DFT results

Bi₂Pd₃Ca [C2/m, #12], (201̄) facet; the study of adsorption in HSE06 (starting from r2SCAN's structures); E_ads(H) from HSE06 0.10 eV; E_ads(S) from HSE06 -1.25 eV; HSE06 adsorption energy of H relative to that of S 1.35 eV